DFT-r2SCAN predicts that a (001) slab of Y2Ni2In intermetallic in Cmmm (outermost layer 2 Y, subsurface Ni2In) has a workfunction of 3.2 eV. DFT-PBEsol predicts that a (110) film of Ti3RhPt2 (about 8 Å thick ({110} on the underlying tetragonal axes), with Au for the outermost Pt) has a workfunction of 4.4 eV. DFT-r2SCAN predicts that a (100) slab of Pt2Al intermetallic in Pnma (outermost layer Al, subsurface Pt) has a workfunction of 4.8 eV. DFT-r2SCAN predicts that MgB2C4(001) surface in C2/c has a workfunction of 3.5 eV. SOGGA predicts that a (11-20) slab of RuCu intermetallic in P-6m2 (slab thickness = 5.2 Å) has a workfunction of 4.4 eV. DFT-r2SCAN gives a (111) slab of CuZnCr4Se8 (copper zinc chromium selenide) in F-43m (outermost layer a half layer of Cr, subsurface Zn) a workfunction of 4.9 eV. DFT-r2SCAN predicts that the (101) surface of SrMnRuAs2 in I-4m2 (ending in Mn over As) has a workfunction of 4.1 eV. DFT-r2SCAN predicts that a (11-21) slab of WNiP (tungsten nickel phosphide) in P-62m (outermost layer NiP, subsurface W) has a workfunction of 4.7 eV. DFT-r2SCAN gives the (001) surface of SrPd2GaAl in P4/nmm (ending in Sr over Al) a workfunction of 2.2 eV. DFT-r2SCAN predicts that the (111) surface of L12 ScPd3 in Pm-3m (ending in ScPd3 over ScPd3) has a workfunction of 4.4 eV. r2SCAN+SOC predicts that the (100) surface of SrRhGa3 in I4mm (10.8 Å film) has a workfunction of 3.6 eV. DFT-r2SCAN gives a (110) slab of Y2Pd2In intermetallic in P4/mbm (outermost layer Y, subsurface 2 In) a workfunction of 3.5 eV. optB88-vdW predicts that a (100) slab of Sc3SnO (scandium tin oxide) in P4/mbm (slab thickness = 12.3 Å) has a workfunction of 2.0 eV. DFT-r2SCAN predicts that the (11-21) surface of PrCuIn in P-62m (ending in half a plane of CuIn over Pr) has a workfunction of 3.6 eV. DFT-r2SCAN predicts that a (010) slab of MgTi5O10 (magnesium titanium oxide) in P21/m (outermost layer 2 O, subsurface Ti2O2) has a workfunction of 4.0 eV. DFT-r2SCAN gives a (100) slab of Zr2Zn intermetallic in I4/mmm a workfunction of 3.6 eV. DFT-r2SCAN predicts that a (100) slab of RuCo2Ni3Al6 intermetallic in P2/m (slab thickness = 18.1 Å) (remark: doubtful) has a workfunction of 4.8 eV. DFT-r2SCAN predicts that sodalite-type Mg4P6N12S(211) surface (outermost layer a half layer of N, subsurface 2 P) has a workfunction of 6.4 eV. DFT-r2SCAN predicts that a (101) slab of HoCo2Ge2 (holmium cobalt germanide) in I4/mmm (outermost layer Co, subsurface Ge) has a workfunction of 4.7 eV. DFT-HSE06 gives a (010) slab of MnFe4Ni intermetallic in Amm2 (slab thickness = 5.7 Å) (remark: doubtful) a workfunction of 3.5 eV. DFT-r2SCAN gives a (110) slab of SmCu4Ag intermetallic in F-43m (outermost layer 2 Cu, subsurface SmCu2Ag) a workfunction of 4.3 eV. DFT-r2SCAN predicts that a (01-18) slab of Ti2Mo4CoAl intermetallic in R-3m has a workfunction of 4.6 eV. HSEsol gives a (110) slab of NbPd3Zn2 intermetallic in P4/mmm (slab thickness = 8.0 Å) a workfunction of 4.4 eV. DFT-r2SCAN predicts that a (011) slab of Pr3Mn4Sn4 intermetallic in Immm (outermost layer Pr, subsurface Mn and Sn) has a workfunction of 3.2 eV.